According to DFT-r2SCAN, Yb2SiO7C (P-1, No. 2) has an energy above the hull (EAH) of 0.0 meV atom⁻¹, a cohesive energy of 6.18 eV/atom, a theoretical density of 6.79 g/cc and an energy of formation including the spin-orbit interaction of -2.906 eV/atom. According to DFT-r2SCAN, TaCuTe2 (P21/m, No. 11) has a real part of the dielectric constant at a wavelength of 633 nm of 12 and an ε2 at 633 nm of 8.4.